LaScAg (P4/nmm) | r2SCAN | ρλ along the worst axis 19.5 ×10⁻¹⁶ Ω m²
PuNi3-type GdFe₃ (R3̄m, rhombohedral) | r2SCAN | ρλ along the worst axis 26.9 ×10⁻¹⁶ Ω m² | charge-current spin polarization P_j -67 %
monoclinic Mn₁₆SiC₄ (C2/m, monoclinic) | r2SCAN | ρλ along the worst axis 82.2 ×10⁻¹⁶ Ω m²
orthorhombic tantalum cobalt boride (Ta₂CoB₂) (Immm, orthorhombic) | r2SCAN | ρλ along the worst axis 31.4 ×10⁻¹⁶ Ω m²
orthorhombic Cu-Au-Zn compound Cu₂AuZn₅ (Fmmm, orthorhombic) | r2SCAN | ρλ along the worst axis 9.35 ×10⁻¹⁶ Ω m²
NiRh2Cu (I-4m2) | r2SCAN | ρλ along the worst axis 13.1 ×10⁻¹⁶ Ω m²
orthorhombic Pd-Al compound Pd₅Al₂ (Ibam, orthorhombic) | r2SCAN | ρλ along the worst axis 17.6 ×10⁻¹⁶ Ω m²
orthorhombic Ca-Mg-Ni compound CaMg₇Ni₅ (Imm2, orthorhombic) | r2SCAN | ρλ along the worst axis 22.1 ×10⁻¹⁶ Ω m²
tetragonal Sc-Ir-Pt compound Sc₃Ir₂Pt (P4/mmm, tetragonal) | r2SCAN | ρλ along the worst axis 19.8 ×10⁻¹⁶ Ω m²
tetragonal Sc-Hf-Ru compound ScHf₅Ru₄ (P4/mmm, tetragonal) | r2SCAN | ρλ along the worst axis 74.3 ×10⁻¹⁶ Ω m²
tetragonal Mg-Ir-Cu compound Mg₄IrCu (I422, tetragonal) | r2SCAN | ρλ along the worst axis 41.4 ×10⁻¹⁶ Ω m²
Zr3RuGa3Ge2 (P-62m) | r2SCAN | ρλ along the worst axis 25.9 ×10⁻¹⁶ Ω m²
orthorhombic Mn-Co-Zn compound MnCo₅Zn₆ (Immm, orthorhombic) | r2SCAN | ρλ along the worst axis 29.4 ×10⁻¹⁶ Ω m²
tetragonal lanthanum rhodium iridium arsenide (LaRhIrAs₂) (P4/nmm, tetragonal) | r2SCAN | ρλ along the worst axis 50.2 ×10⁻¹⁶ Ω m²
triclinic Ni-Ir-Pt compound Ni₈IrPt₂ (P1̄, triclinic) | r2SCAN | ρλ along the worst axis 11.3 ×10⁻¹⁶ Ω m² | charge-current spin polarization P_j 35 %
Ta3V3Sb2 (R32) | r2SCAN | ρλ along the worst axis 36.8 ×10⁻¹⁶ Ω m²
tetragonal Zr-Ga-Bi compound Zr₂GaBi₃ (P4̄m2, tetragonal) | r2SCAN | ρλ along the worst axis 67.7 ×10⁻¹⁶ Ω m²
BaAg4Al9 (I4/mcm) | r2SCAN | ρλ along the worst axis 20.6 ×10⁻¹⁶ Ω m²
rhombohedral Na-Tl-In compound Na₂TlIn₆ (R3̄m, rhombohedral) | r2SCAN | ρλ along the worst axis 20.7 ×10⁻¹⁶ Ω m²
Rh3Te8 (R-3) | r2SCAN+rVV10 | ρλ along the worst axis 81.9 ×10⁻¹⁶ Ω m²
tetragonal ordered Ba₃In₀.₅Al₀.₅ (I4/mmm, tetragonal) | r2SCAN | ρλ along the worst axis 177 ×10⁻¹⁶ Ω m²
rhombohedral Ca-Cu-Ga compound Ca₃Cu₂Ga₇ (R3̄m, rhombohedral) | r2SCAN | ρλ along the worst axis 19.9 ×10⁻¹⁶ Ω m²
monoclinic Pd-Zn-In compound Pd₄Zn₃In₂ (C2/m, monoclinic) | r2SCAN | ρλ along the worst axis 15.2 ×10⁻¹⁶ Ω m²
Ti4ZnAl3 (P4/mmm) | r2SCAN | ρλ along the worst axis 36.1 ×10⁻¹⁶ Ω m²